Simulation summary

| Compound | Space group | Theory | Unit cell volume [Å³] | Number of formula units Z | Volume per atom [Å³] |
|---|---|---|---|---|---|
| scandium indium nitride ScInN2 | #156 | PET-MAD-S 1.6 (machine-learned potential) | 59.86 | 1 | 14.96 |